Calculated properties

Compound & Symmetry & Method & Net moment [μB per formula unit] \\
\hline
monoclinic CmV(PO₄)₂ & C2 & r2SCAN+U & 0.00 \\